formula; space group; theory; remark; result
glassy Ge40Te39As21; -; r²SCAN+rVV10; "a learned potential made the glass; this method failed its lab check; its conductivities tend to be low"; "AF thermal conductivity at 100 K 0.152 W/m-K; AF thermal conductivity at 150 K 0.160 W/m-K; AF thermal conductivity at 200 K 0.163 W/m-K; AF thermal conductivity at 250 K 0.165 W/m-K; AF thermal conductivity at 400 K 0.167 W/m-K; AF thermal conductivity at 500 K 0.167 W/m-K"
monoclinic ScIn2AsS3; Cm; PBEsol; -; electron effective mass m* 0.18 m₀
hexagonal Zn2Pt3Y; P6/mmm; r2SCAN; -; "bandwidth of hyperbolic dispersion 0.00 eV; average imaginary part of the interband relative permittivity (800–2500 nm) 35"
tetragonal Cr2Sr3O6; I4/mmm; r²SCAN+U; -; "volume dependence of the magnetic moment, ∂ln m/∂ln V 0.11; bulk modulus (K) 125 GPa"